Computed values

compound; space group; system; functional; remark; result
Ti2ZrLuP2; I4mm; (001) biaxial strain, ε = -0.75%; MACE-MPA-0 (machine-learned potential); without LO-TO splitting; maximum zone-center phonon frequency (no LO-TO splitting) 339 cm^-1
In2ThBr6; C2/c; -; HSE06; -; computed band-gap energy 3.51 eV
Ga3As2Sb; P31m; -; r2SCAN; -; "lattice constant a 7.108 angstrom; length of lattice vector c 6.772 angstrom; density 5.389 g/cm³; average nearest-neighbour interatomic distance 2.483 angstrom; shortest interatomic distance d_min 2.424 angstrom"
Fr2AgScF6; Fm-3m; -; r2SCAN; -; "Vzz at the Fr nucleus 0.00 ×10²¹ V/m²; Vzz at the Ag nucleus 0.00 ×10²¹ V/m²; Vzz at the Sc nucleus 0.00 ×10²¹ V/m²; Vzz at the F nucleus 4.53 ×10²¹ V/m²; asymmetry parameter η of the F EFG tensor 0.00"
NiSr2O3F; I4mm; -; r2SCAN+U; -; "CIE L* 42; colour parameter a* -12; CIE b* -2; chroma C* 12"
In2PbNaBr6; R3; -; HSE06; -; largest sphere-integrated In moment magnitude 0.31 μ_B
ordered Ta1.5Nb0.5W; P4/mmm; -; r2SCAN; -; "Vzz at the Nb nucleus -1.60 ×10²¹ V/m²; asymmetry parameter η of the Nb EFG tensor 0.00; magnitude of CQ(Nb) 12.4 MHz; frequency of the uppermost Nb NQR line 2.07 MHz"
NaGaSiS4; Cmcm; -; r2SCAN; -; "electron effective mass for density of states calculations 0.56 m0; 300 K effective density of conduction-band states NC 1e+19 per cm³; CB1–CB2 separation 0.37 eV; hole eff. mass 1.4 m0; hole DOS mass mdh 4.2 m0; effective valence band density of states (300 K) 2.2e+20 per cm³"
AgFeCr2O8; P-3m1; -; r2SCAN+U; -; "energy above hull (E_hull) 27 meV/atom; density 4.01 g/cm³"
InPtLu; P-62m; -; PBEsol + SOC; -; ħω_ph at 50% of cumulative ρ(77 K) 9.9 meV
RhCo5Mo2; Amm2; -; r2SCAN; -; "shear elastic modulus 120 GPa; Young's modulus (Y) 308 GPa; ν 0.28; density 10.2 g/cm³; bulk modulus (K) 232 GPa; A^U 0.15"
NpLi2Br6; P-31m; -; r2SCAN+rVV10; -; "electron effective mass for density of states calculations 10 m0; 300 K effective density of conduction-band states NC 8.4e+20 per cm³; splitting between the lowest CB and the next like-spin CB 0.00 eV; separation between Ec↑ and Ec↓ 0.75 eV; hole eff. mass 2.4 m0; hole DOS mass mdh 1.7 m0"
RuKRb2OF5; I4mm; -; r2SCAN; -; "Neel temperature 1.6 K; MFA critical temperature Tc 2.5 K; Weiss constant θ -5.3 K; bandwidth of spin-wave excitations 0.97 meV; maximum magnon propagation speed 0.65 km/s; spin-wave velocity along the slowest direction 0.27 km/s"
MoTeSe on PtSe2; -; -; r2SCAN+rVV10; -; "areal binding energy 16.22 meV/Å²; d_int 3.442 angstrom; interfacial dipole -0.025 eV"
AuInTe2; P1; +0.8% biaxial strain in the (001) plane; PBEsol; -; lowest Γ-point phonon frequency excluding acoustic modes (imaginary reported as negative) 18.55 cm^-1
C9H9CrNO7; Cc; -; r2SCAN+rVV10 shifted to the HSE06 gap; -; "static refractive index n(0) 1.80; ε∞ 3.25; refractive index at a wavelength of 589 nm 1.87; zero-frequency electronic birefringence Δn(0) 0.117; Δn(589 nm) 0.153; Abbe number (νd) 15"
Pt9AgZn2; P4/mmm; -; r2SCAN; -; "Pt 5d projected DOS at the Fermi level (states/eV per Pt atom) 0.87; Ag 4d projected DOS at the Fermi level (states/eV per Ag atom) 0.14; Zn 3d projected DOS at the Fermi level (states/eV per Zn atom) 0.011"
ZnSr2O3; Pnma; substitutional lanthanum on the strontium site (LaSr), Wyckoff 4c, x = 0.09, y = 0.25, z = 0.22, in the chemical potential limit that most favors the defect; r2SCAN with HSE06 band edges; -; formation energy (EF = Eg/2) -0.48 eV
Pd2YLa; P4/mmm; substitutional platinum on the palladium site (PtPd), 1 in every 16 substituted; HSE06; -; N(E) within ~0.4 eV of EF 0.625 states/eV per atom
BN (boron nitride); F-43m; complex formed by a missing nitrogen atom and substitutional sulfur on the nitrogen site (VN–SN); r2SCAN; S_N–v_N can rearrange into a lower defect; (+2/+1) charge transition level above the VBM 2.65 eV
γ0-lithium zinc silicate; -; -; r2SCAN shifted to the HSE06 gap; -; "refractive index at 589 nm at 6° to the c axis 1.64; index of refraction along b at a wavelength of 589 nm 1.65; refractive index at 589 nm nearly parallel to a* 1.66"
Ba4SrMgN2Bi2; Cmmm; -; PBEsol; -; average volume per atom 29.5 Å^3/atom
Ta5Au; Cmmm; -; EAM (force field); doubtful: it relaxed to a cell whose proportions differ from the given one's by over 8%; bulk modulus B 176 GPa
CrPbO3; Pm-3m; -; r2SCAN+U; -; "mean Bader basin volume V_Bader of Pb 17.5 Å³; mean Bader basin volume V_Bader of Cr 6.8 Å³; mean Bader basin volume V_Bader of O 11.0 Å³"
Ni2GaSeS2; P1; at 600 K; r2SCAN; -; "wavenumber below which vibrational modes carry 50% of the heat current 43 cm^-1; wavenumber below which vibrational modes carry 90% of the heat current 120 cm^-1"
ordered Rb1.5K0.5LiYOF5 (010) surface; C2/c; -; r2SCAN+rVV10; -; specific surface energy 0.57 J m-2
Zr5S4; I4/m; -; r2SCAN; -; "shear elastic modulus 23.1 GPa; Young's modulus (Y) 64.2 GPa; ν 0.39; density 5.24 g/cm³; bulk modulus (K) 94.5 GPa; A^U 29"
InAu4Ag2; Cm; -; PBEsol; -; bulk modulus B 139 GPa
NiRu3Sc2; R-3m; -; PET-OMat-S (machine-learned potential); -; enthalpy of formation -0.40 eV atom⁻¹
In2ZnPd9; P4/mmm; -; r2SCAN; -; worst-axis resistivity scaling figure of merit ρ0 × λ 10.6 ×10⁻¹⁶ Ω m²
ordered CoGa0.5Al0.5; P4/mmm; -; r2SCAN; -; "Co 3d orbital occupancy per atom 8.0; occupied Co 3d band centre relative to EF -2.10 eV; Ga 4s orbital occupancy per atom 1.0; occupied Ga 4s band centre relative to EF -8.06 eV; Ga 4p orbital occupancy per atom 2.4; occupied Ga 4p band centre relative to EF -4.69 eV"
CaSr5O6; C2/m; at a temperature of 600 K; r2SCAN; -; "third- to second-order force ratio F3/F2 in percent at classical thermal displacements 21; four-phonon percentage of the total scattering rate of heat-carrying phonons 14"